formula & space group & case & theory & remark & result \\
\hline
PbB$_4$O$_7$ (lead tetraborate) & Pmn2$_1$ & $\mathrm{B_{i}}$ defect & r²SCAN with HSE06 band edges & further charges may be stable & photoluminescence linewidth at 300 K for recombination of a valence-band hole with the defect in charge state +2 0.87 eV \\
Mg2CdO3 & P-3m1 & O vacancy, site 2d at 1/3 2/3 0.81 & r²SCAN with HSE06 band edges & further charges may be stable & E$_{ZPL}$ (hole capture, initial charge +1) 2.08 eV; relaxation energy for hole capture in charge state +1 0.80 eV; mean phonon energy of the q → q + 1 hole-capture transition with q = +1 48 meV; lower limit of the Huang-Rhys parameter for hole capture at q = +1 16.6; classical hole capture barrier (q = +1) 0.51 eV; emission peak energy for radiative hole capture in charge state +1 1.28 eV \\
Y0.75Pr0.25VO3 & Pnma & random alloy & r²SCAN+U & - & formation enthalpy -3.25 eV/atom \\
tetragonal LaVO4 & I41/amd & F on O's site & HSE06 hybrid DFT & - & (+/0) thermodynamic transition level above the valence band edge 3.07 eV; (+/0) thermodynamic transition level below the conduction band edge 1.51 eV \\
cubic indium oxide & - & ($\mathrm{F_{O}}$–$\mathrm{Mg_{In}}$) defect complex & HSE06 hybrid DFT & - & E$_b$ (positive if bound) for $\mathrm{F_{O}}^{+}$ + $\mathrm{Mg_{In}}^{0}$ → ($\mathrm{F_{O}}$-$\mathrm{Mg_{In}}$)$^{+}$ 0.28 eV; E$_b$ (positive if bound) for $\mathrm{F_{O}}^{+}$ + $\mathrm{Mg_{In}}^{-}$ → ($\mathrm{F_{O}}$-$\mathrm{Mg_{In}}$)$^{0}$ 0.68 eV \\
Hf3 N1 & R$\bar{3}$c & - & r2SCAN meta-GGA & - & unscreened Drude plasma frequency ħω_p 3.00 eV; minimum unscreened plasma energy over polarizations 2.55 eV; lowest bulk plasmon energy 13.89 eV; solar-weighted absorptance of an optically thick sample 49 %; luminous transmittance T$_{lum}$ for a 10 nm thin film 26 %; width of the hyperbolic region 0.00 eV \\
ScPS$_4$ (scandium thiophosphate) & - & $\mathrm{V_{S}}^{0}$ defect (site 2 of 4) in a sheet, supercell of 36 atoms & N12-SX & doubtful & ionization energy 6.50 eV \\
F6 Ga1 Pt1 & P$\bar{1}$ & - & r2SCAN meta-GGA & - & electron DOS effective mass 8.2 m_0; N$_C$ (300 K) 5.9e+20 cm⁻³; ΔE to next CB (same spin) 0.09 eV; m$_h$ 20 m_0; m$_h$* (DOS) 17 m_0; VB effective density of states at 300 K 1.7e+21 cm⁻³ \\
Sc4 Se5 Te1 & C2 & - & HSE03 & - & calculated band gap E$_g$ 1.45 eV \\
Hf2 In1 Ni2 Sb1 & I$\bar{4}$2d & - & r2SCAN meta-GGA & - & shear elastic modulus 82.6 GPa; modulus of elasticity 206 GPa; Poisson ratio 0.25; D$_{calc}$ 10.5 g/cm^3; modulus of hydrostatic compression 136 GPa; universal anisotropy factor A$_U$ 0.04 \\
LiBF$_4$ (lithium tetrafluoroborate) & P3$_1$21 & - & HSE06 hybrid DFT & - & calculated minimum vertical gap between the valence and conduction bands 10.88 eV; calculated electronic band gap E$_g$ with SOC included 10.84 eV \\
Ag1 Ba3 & Immm & - & r2SCAN meta-GGA & - & formation enthalpy -0.09 eV/atom \\
Ba1 Pt1 Sn2 & R$\bar{3}$m & - & DFT-LDA & - & frequency of the lowest Γ-point optical mode (negative values denote imaginary frequencies) 69.51 cm-1 \\
VCr3 & Cmcm & - & r2SCAN meta-GGA & - & DOS(E$_F$) 0.57 per eV per atom \\
HfTaC2 & R-3m & - & r2SCAN meta-GGA & - & net magnetization 0.00 μB/atom \\
Cr5 Cu1 Se8 & F$\bar{4}$3m & for T = 600 K & r2SCAN meta-GGA & metallic, and in good metals electrons carry most of the heat; the lattice part leaves out scattering by electrons, so may be too high & phonon thermal conductivity 2.4 W m⁻¹ K⁻¹; k$_L$ (no isotope scattering) 2.4 W m⁻¹ K⁻¹; phonon thermal conductivity κ$_{ph}$ in grains of size 100 nm 1.8 W m⁻¹ K⁻¹; lattice thermal diffusivity (D$_{lat}$) 1.2 mm²/s; C$_V$ 1.98 MJ/(m³ K); anharmonic linewidth/frequency (heat-capacity-weighted, %) 2.6 \\